DFT results

Ga$_2$SeSi [I-42d], calculated at 300 K by r2SCAN -> lattice thermal conductivity 11 W/(m K), isotopically pure lattice thermal conductivity 12 W/(m K), lattice thermal conductivity in 100 nm grains 5.6 W/(m K), lattice thermal diffusivity 7.0 mm²/s, isochoric heat capacity 1.63 MJ/(m³ K), heat capacity weighted anharmonic linewidth percent of frequency 0.82
KO$_{13}$P$_4$Ta [P2$_1$2$_1$2$_1$], N-for-O substitution ($\mathrm{N_{O}}$), Wyckoff position 4a (0.01, 0.27, 0.51) by r2SCAN with HSE06 band edges -> unpaired electrons (charge 0) 1, unpaired electrons (charge -1) 0.00
Pt5NiSnSi2 [I-4m2] by BEEF-vdW -> density of states within about 0.2 eV of the Fermi level 0.339 states/eV per atom
AgAlTeS [Cc], (11-1) surface, ending in Ag over S, from the bulk band edges by HSE06 -> surface electron affinity 3.36 eV